Q: What does r2SCAN give for Zn2PdY in Cmcm?
A: The reflectance (450 nm) is 54 %, the reflectance (550 nm) is 57 %, the reflectance (633 nm) is 65 % and the reflectance (650 nm) is 66 %.

Task: estimate the r2SCAN result for Tb4RhIn in F-43m.
Answer: reflectance (450 nm) 56 %, reflectance (550 nm) 51 %, reflectance (633 nm) 45 % and reflectance (650 nm) 45 %

Task: estimate the r2SCAN result for Ca3Au4Zn4 in Immm.
Answer: reflectance (450 nm) 62 %, reflectance (550 nm) 75 %, reflectance (633 nm) 76 % and reflectance (650 nm) 76 %

Task: estimate the r2SCAN result for Ag6Mg6Ca in Immm.
Answer: reflectance (450 nm) 75 %, reflectance (550 nm) 86 %, reflectance (633 nm) 88 % and reflectance (650 nm) 88 %

Q: What does r2SCAN+rVV10 give for Ta2PdS6 in C2/m?
A: The reflectance (450 nm) is 32 %, the reflectance (550 nm) is 34 %, the reflectance (633 nm) is 32 % and the reflectance (650 nm) is 32 %.

Task: estimate the r2SCAN result for MoTa3Ti in Cm.
Answer: reflectance (450 nm) 51 %, reflectance (550 nm) 51 %, reflectance (633 nm) 55 % and reflectance (650 nm) 56 %

Q: What does r2SCAN give for ZnPt3 in I4/mmm?
A: The reflectance (450 nm) is 63 %, the reflectance (550 nm) is 70 %, the reflectance (633 nm) is 69 % and the reflectance (650 nm) is 68 %.

Q: What does r2SCAN give for SrPtP in P213?
A: The reflectance (450 nm) is 44 %, the reflectance (550 nm) is 40 %, the reflectance (633 nm) is 34 % and the reflectance (650 nm) is 37 %.

Q: What does r2SCAN give for Al7Zn4Ca3 in C2/m?
A: The reflectance (450 nm) is 65 %, the reflectance (550 nm) is 62 %, the reflectance (633 nm) is 61 % and the reflectance (650 nm) is 62 %.

Q: What does r2SCAN give for Ga2Ir2Y in I4/mmm?
A: The reflectance (450 nm) is 51 %, the reflectance (550 nm) is 57 %, the reflectance (633 nm) is 56 % and the reflectance (650 nm) is 56 %.

Task: estimate the r2SCAN result for Sn2PdBaGe in I4mm.
Answer: reflectance (450 nm) 57 %, reflectance (550 nm) 57 %, reflectance (633 nm) 53 % and reflectance (650 nm) 52 %

Q: What does r2SCAN give for LaPd4Se2 in P42/mnm?
A: The reflectance (450 nm) is 42 %, the reflectance (550 nm) is 48 %, the reflectance (633 nm) is 52 % and the reflectance (650 nm) is 53 %.

Q: What does r2SCAN give for Nb2ZrSi in Cmcm?
A: The reflectance (450 nm) is 47 %, the reflectance (550 nm) is 55 %, the reflectance (633 nm) is 55 % and the reflectance (650 nm) is 55 %.

Q: What does r2SCAN give for RhNi2Fe in I4/mmm?
A: The reflectance (450 nm) is 68 %, the reflectance (550 nm) is 66 %, the reflectance (633 nm) is 66 % and the reflectance (650 nm) is 66 %.

Task: estimate the r2SCAN result for Zn6Au3Ag2 in Cmmm.
Answer: reflectance (450 nm) 69 %, reflectance (550 nm) 74 %, reflectance (633 nm) 76 % and reflectance (650 nm) 76 %

Q: What does r2SCAN give for Ru2TmSi2 in I4/mmm?
A: The reflectance (450 nm) is 39 %, the reflectance (550 nm) is 46 %, the reflectance (633 nm) is 46 % and the reflectance (650 nm) is 46 %.

Q: What does r2SCAN give for AlMg2La in F-43m?
A: The reflectance (450 nm) is 71 %, the reflectance (550 nm) is 65 %, the reflectance (633 nm) is 58 % and the reflectance (650 nm) is 56 %.

Q: What does r2SCAN give for NbPdCu in P-6m2?
A: The reflectance (450 nm) is 63 %, the reflectance (550 nm) is 55 %, the reflectance (633 nm) is 54 % and the reflectance (650 nm) is 56 %.

Task: estimate the r2SCAN result for In2Au2La in P4/nmm.
Answer: reflectance (450 nm) 44 %, reflectance (550 nm) 51 %, reflectance (633 nm) 61 % and reflectance (650 nm) 61 %

Q: What does r2SCAN give for Ti4CN3 in R-3m?
A: The reflectance (450 nm) is 27 %, the reflectance (550 nm) is 27 %, the reflectance (633 nm) is 46 % and the reflectance (650 nm) is 54 %.

Task: estimate the r2SCAN result for Y2Pd5Cu in Pbam.
Answer: reflectance (450 nm) 57 %, reflectance (550 nm) 54 %, reflectance (633 nm) 53 % and reflectance (650 nm) 52 %

Task: estimate the r2SCAN result for PdMoTa2 in P4/mmm.
Answer: reflectance (450 nm) 58 %, reflectance (550 nm) 55 %, reflectance (633 nm) 53 % and reflectance (650 nm) 53 %

Task: estimate the r2SCAN result for GaCu2Li4Ge in P-4m2.
Answer: reflectance (450 nm) 29 %, reflectance (550 nm) 84 %, reflectance (633 nm) 89 % and reflectance (650 nm) 90 %

Task: estimate the r2SCAN+rVV10 result for Bi4Pt2Pd in C2/m.
Answer: reflectance (450 nm) 57 %, reflectance (550 nm) 66 %, reflectance (633 nm) 68 % and reflectance (650 nm) 69 %

Task: estimate the r2SCAN result for ordered BaSn0.5Ge1.5 in Fmmm.
Answer: reflectance (450 nm) 42 %, reflectance (550 nm) 37 %, reflectance (633 nm) 39 % and reflectance (650 nm) 39 %

Q: What does r2SCAN give for Rb2Mg5Pb3 in I4/mmm?
A: The reflectance (450 nm) is 56 %, the reflectance (550 nm) is 57 %, the reflectance (633 nm) is 54 % and the reflectance (650 nm) is 53 %.

Task: estimate the r2SCAN result for CuCa8N2 in C2/m.
Answer: reflectance (450 nm) 27 %, reflectance (550 nm) 34 %, reflectance (633 nm) 42 % and reflectance (650 nm) 43 %

Task: estimate the r2SCAN result for InRu2Sc in P4/mmm.
Answer: reflectance (450 nm) 45 %, reflectance (550 nm) 40 %, reflectance (633 nm) 37 % and reflectance (650 nm) 38 %

Q: What does r2SCAN give for Sn2IrNiMg2Li2 in P-4m2?
A: The reflectance (450 nm) is 32 %, the reflectance (550 nm) is 39 %, the reflectance (633 nm) is 45 % and the reflectance (650 nm) is 45 %.

Q: What does r2SCAN give for La2Pt4Ge3P in Pm?
A: The reflectance (450 nm) is 44 %, the reflectance (550 nm) is 39 %, the reflectance (633 nm) is 48 % and the reflectance (650 nm) is 50 %.

Task: estimate the r2SCAN result for Ga3Ba2Si in P-6m2.
Answer: reflectance (450 nm) 47 %, reflectance (550 nm) 39 %, reflectance (633 nm) 33 % and reflectance (650 nm) 33 %

Q: What does r2SCAN give for Ir4Y2Ge3Si in P-4m2?
A: The reflectance (450 nm) is 43 %, the reflectance (550 nm) is 50 %, the reflectance (633 nm) is 52 % and the reflectance (650 nm) is 53 %.